* SrHf(BO3)2 in R-3, (10-14) surface, ending in O over O and SrHfB2O2, from the bulk band edges: HSE06 surface electron affinity 0.8 eV